DFT results

| crystal | symmetry | theory | volume of the unit cell (4 atoms) [Å³] | volume per atom [Å³] |
|---|---|---|---|---|
| CsGaOSe | Pmm2 | PBEsol | 99.87 | 24.97 |